Simulation summary

| Formula | Symmetry | System | Theory | Remark | Result | observed |
|---|---|---|---|---|---|---|
| tetragonal Sn (100)/tetragonal MgF2 (110) | - | - | r²SCAN+rVV10 | - | shortest distance across 2.58 Å; interface dipole 0.0311 eV | - |
| Sr3CaAu4As4 | C2/m | - | DFT (PBEsol) | - | calculated band gap 0.00 eV | - |
| ordered ZnSe0.2S0.8 | I-4m2 | substitutional Mn impurity at the Zn site, on the 4e position, fractional coordinates 0, 0, 0.2 | r²SCAN with HSE06 band edges | further charges may be stable | unpaired electrons (charge 0) 5 | - |
| Al | P-62m | - | r2SCAN meta-GGA | - | shear modulus 19.5 GPa; Young's modulus 54.4 GPa; Poisson ratio 0.40; density 2.76 g/cm³; hydrostatic bulk modulus 86.4 GPa; universal anisotropy index 1.8 | Al (Fm-3m): Young's modulus = 72 GPa (pure, soft), Poisson's ratio = 0.346 (300 K), bulk modulus = 75 GPa (pure, soft); Al (fcc, Fm-3m): shear modulus = 26 GPa, density = 2.7 g/cm³ |
| Sc2RhAl | P4/mmm | - | r2SCAN meta-GGA | - | colour CIELAB (L*) 78; colour CIELAB (a*) -1; colour CIELAB (b*) 3; colour CIELAB (C*) 3 | - |
| (H3O)2UF6 | C2/m | - | r²SCAN+rVV10 | - | net magnetic moment 0.13 μB/atom | - |
| ordered Hg0.75Cd0.25Te | Pmn21 | electron transport | r²SCAN with spin–orbit coupling | The undoped crystal's own electrons and holes change the coefficient by 10 μV/K or more up to 10¹⁸ per cm³ at 300 K, up to 10¹⁸ at 600 K and up to 10¹⁹ at 900 K, and the second set's often at heavier doping and lower temperature too. Those values hang on the gap, and on giving electrons and holes the same relaxation time. r2SCAN can close a real gap | highest power factor over relaxation time (300 K) 0.61 ×10¹⁰ W/(m K² s); highest power factor over relaxation time (600 K) 1.9 ×10¹⁰ W/(m K² s); highest power factor over relaxation time (900 K) 4.0 ×10¹⁰ W/(m K² s) | - |
| BaCo2GeP | I4mm | - | r2SCAN meta-GGA | - | calculated band gap 0.00 eV | - |